[MS2] Zn₇Rh in Fm3̄m: cell volume V (Z = 4) = 431.4 Å³, volume per atom = 13.48 Å³
[SevenNet-l3i5 (machine-learned potential)] CaRhS₃ in Cmcm (remark: doubtful: it relaxed to a cell whose proportions differ from the given one's by over 8%): cell volume V = 379.2 Å³, number of atoms in the cell = 20